According to r2SCAN+D3(BJ)-ATM, YScCu2O2S2 [P4mm] has a lowest optical phonon at the zone centre (negative if imaginary) of 42.16 cm⁻¹, a mean electronic relative permittivity of 7.074 and a long-wavelength refractive index (mean over directions) of 2.660.

According to Stillinger-Weber (force field), HgZnSe2 [P3m1] has a lowest optical phonon at the zone centre (negative if imaginary) of 34.90 cm⁻¹.

According to HSE12, VW3 [P4/mmm] has a lowest optical phonon at the zone centre (negative if imaginary) of 161.2 cm⁻¹.

At the PET-OMat-S (machine-learned potential) level, Ti3Au4Al [I4/mmm] shows a lowest optical phonon at the zone centre (negative if imaginary) of 52.45 cm⁻¹.

At the DFT-HSE06 level, Zr2Ge [I4/mcm] shows a lowest optical phonon at the zone centre (negative if imaginary) of 128.4 cm⁻¹.

According to vdW-DF2, WCo2Ni [I4/mmm] has a lowest optical phonon at the zone centre (negative if imaginary) of 138.6 cm⁻¹.

At the DFT-r2SCAN level, high-pressure clinoenstatite (magnesium metasilicate) (-1.5% isotropic strain within the (001) plane) shows a lowest optical phonon at the zone centre (negative if imaginary) of 171.2 cm⁻¹.

At the DFT-PBEsol level, PdAuAgCu [I-4m2] shows a lowest optical phonon at the zone centre (negative if imaginary) of 116.3 cm⁻¹.

According to DFT-PBEsol, rock-salt scandium mononitride [Fm-3m] (-1.5% isotropic strain within the (110) plane) has a lowest optical phonon at the zone centre (negative if imaginary) of 303.8 cm⁻¹.

According to r2SCAN+D3(BJ), Sb2Se2Te [R-3m] (+1.5% shear, axes [11-20] and [0001]) has a lowest optical phonon at the zone centre (negative if imaginary) of 46.76 cm⁻¹.

At the DFT-HSE06 level, BaNbP2O8 [C2/m] shows a lowest optical phonon at the zone centre (negative if imaginary) of 55.78 cm⁻¹.

According to DFT-r2SCAN, Ba2LaRuO6 [P-1] (+1% isotropic strain within the (100) plane) (remark: not the ground state) has a lowest optical phonon at the zone centre (negative if imaginary) of 46.11 cm⁻¹.

At the PET-MAD-S 1.6 (machine-learned potential) level, Cd2GeSiAs4 [I-42m] shows a lowest optical phonon at the zone centre (negative if imaginary) of 60.72 cm⁻¹.

According to SevenNet-0 (machine-learned potential), MnNiO2 [Cmmm] (under an applied pressure of 8 GPa) has a lowest optical phonon at the zone centre (negative if imaginary) of -126.5 cm⁻¹.

According to DFT (LDA), Hf2N2Se [P6_3/mmc] has a lowest optical phonon at the zone centre (negative if imaginary) of 55.54 cm⁻¹.

According to SOGGA, 3R-silver indium oxide (+2% [11-20] uniaxial strain, lateral dimensions fixed) has a lowest optical phonon at the zone centre (negative if imaginary) of 84.37 cm⁻¹.

According to DFT-PBEsol, GaAl2N3 [I-4m2] (under an applied pressure of 6 GPa) has a lowest optical phonon at the zone centre (negative if imaginary) of 211.2 cm⁻¹, a mean lattice thermal conductivity at 300 K of 138.6 W/(m K), a lattice thermal conductivity across the c axis at 300 K of 165.8 W/(m K) and a mean lattice thermal conductivity at 300 K with a single isotope of each element of 145.9 W/(m K).

At the PET-MAD-S 1.6 (machine-learned potential) level, AgTeF6 [Fm-3m] (+1.6% isotropic strain within the (111) plane) shows a lowest optical phonon at the zone centre (negative if imaginary) of 33.07 cm⁻¹.

At the PET-OMat-S (machine-learned potential) level, SrLaAgCu [F-43m] shows a lowest optical phonon at the zone centre (negative if imaginary) of 60.28 cm⁻¹.

At the DFT-r2SCAN level, MgPd3Pt2 [P-3m1] shows a lowest optical phonon at the zone centre (negative if imaginary) of 79.36 cm⁻¹.

At the PET-OMat-S (machine-learned potential) level, Ba2CaSnTe4 [P2/m] shows a lowest optical phonon at the zone centre (negative if imaginary) of 39.02 cm⁻¹.

According to DFT-r2SCAN, RbYSTe [R3m] (keeping the CsYSTe lattice) has a lowest optical phonon at the zone centre (negative if imaginary) of 54.96 cm⁻¹, a mean electronic relative permittivity of 5.138, a long-wavelength refractive index (mean over directions) of 2.267 and a birefringence (extraordinary less ordinary index) of -0.319.

When unstrained SrTiO3 (Pm-3m) is measured, the electronic permittivity is 6.1 (from refractive index squared) and the refractive index is 2.49 (average index, visible). According to DFT-PBEsol, SrTiO3 [P21/m] (+1.5% uniaxial strain along [001]) has a lowest optical phonon at the zone centre (negative if imaginary) of 60.85 cm⁻¹, a mean electronic relative permittivity of 3.581 and a long-wavelength refractive index (mean over directions) of 1.892.

According to DFT-PBEsol, C15b Laves phase MgCu4Sn (-2% isotropic strain within the (001) plane) has a lowest optical phonon at the zone centre (negative if imaginary) of 73.64 cm⁻¹.

According to PET-MAD-S 1.6 (machine-learned potential), Al13P2 [R-3m] has a lowest optical phonon at the zone centre (negative if imaginary) of -147.3 cm⁻¹.

According to SevenNet-l3i5 (machine-learned potential), NiCu5Al4 [P3m1] has a lowest optical phonon at the zone centre (negative if imaginary) of 37.33 cm⁻¹.

According to DFT-PBEsol, SrZn2F6 [C2/m] (-1.2% isotropic strain within the (001) plane) has a lowest optical phonon at the zone centre (negative if imaginary) of 72.48 cm⁻¹, a mean electronic relative permittivity of 2.291 and a long-wavelength refractive index (mean over directions) of 1.513.

According to PET-OMat-S (machine-learned potential), Sn2Si4C5Ge [Pmm2] has a lowest optical phonon at the zone centre (negative if imaginary) of 92.52 cm⁻¹.

According to DFT-PBEsol, LuPd4In [F-43m] has a lowest optical phonon at the zone centre (negative if imaginary) of -60.79 cm⁻¹.

At the DFT-PBEsol level, cobalt distannide [Fm-3m] (-1% isotropic strain within the (001) plane) shows a lowest optical phonon at the zone centre (negative if imaginary) of 142.3 cm⁻¹.

At the DFT-PBEsol level, Sc2GeMoO8 [I-4] shows a lowest optical phonon at the zone centre (negative if imaginary) of 121.9 cm⁻¹, a mean electronic relative permittivity of 5.690, a long-wavelength refractive index (mean over directions) of 2.385 and a birefringence (extraordinary less ordinary index) of -0.149.

At the MACE-MPA-0 (machine-learned potential) level, Ag6In [C2/m] shows a lowest optical phonon at the zone centre (negative if imaginary) of 63.88 cm⁻¹.